First-principles data

r2SCAN run on full-Heusler Cu2MnIn finished: G = 38 GPa, modulus of elasticity = 101 GPa
r2SCAN run on TmFe4Si2 (Pnnm) finished: G = 77.2 GPa, modulus of elasticity = 197 GPa, negative ratio of transverse to axial strain = 0.27, ρ_calc = 7.64 g/cc, bulk modulus (K) = 143 GPa, universal elastic anisotropy (AU) = 0.71